{"compound": "BeCd3Te4", "space_group": "No. 121", "method": "r2SCAN+rVV10", "ΔE(VB1–VB2) [eV]": 0.00}
{"compound": "BiKRb2", "space_group": "No. 194", "method": "r2SCAN+rVV10", "ΔE(VB1–VB2) [eV]": 0.00}
{"compound": "C14H14O3S", "space_group": "No. 2", "method": "r2SCAN+rVV10", "ΔE(VB1–VB2) [eV]": 0.11}
{"compound": "HgLiPS4", "space_group": "No. 82", "method": "r²SCAN", "ΔE(VB1–VB2) [eV]": 0.42}
{"compound": "Rb2ZnPH", "space_group": "P21/m", "method": "r2SCAN+rVV10", "ΔE(VB1–VB2) [eV]": 0.00}
{"compound": "Tl2UO2F4", "space_group": "C2/m", "method": "r2SCAN+rVV10", "ΔE(VB1–VB2) [eV]": 0.26}
{"compound": "C14H17N3O2", "space_group": "No. 2", "method": "r2SCAN+rVV10", "ΔE(VB1–VB2) [eV]": 0.09}
{"compound": "PtBa2O3", "space_group": "No. 71", "method": "r²SCAN", "ΔE(VB1–VB2) [eV]": 0.29}
{"compound": "CsBiCr2O8", "space_group": "C2/m", "method": "r²SCAN", "ΔE(VB1–VB2) [eV]": 0.75}
{"compound": "Ca3WO5Cl2", "space_group": "Pnma", "method": "r²SCAN", "ΔE(VB1–VB2) [eV]": 0.00}
{"compound": "CdSr2O2Cl2", "space_group": "No. 12", "method": "r²SCAN", "ΔE(VB1–VB2) [eV]": 0.00}
{"compound": "RbBaAs3", "space_group": "C2/m", "method": "r2SCAN+rVV10", "ΔE(VB1–VB2) [eV]": 0.80}
{"compound": "AuCs4I2Br", "space_group": "No. 10", "method": "r2SCAN+rVV10", "ΔE(VB1–VB2) [eV]": 0.46}
{"compound": "LiAg5F6", "space_group": "C2/m", "method": "r²SCAN", "ΔE(VB1–VB2) [eV]": 0.04}
{"compound": "Cd2ZnSe3", "space_group": "Imm2", "method": "r2SCAN+rVV10", "ΔE(VB1–VB2) [eV]": 0.00}
{"compound": "C14H12N2O4", "space_group": "No. 2", "method": "r2SCAN+rVV10", "ΔE(VB1–VB2) [eV]": 0.00}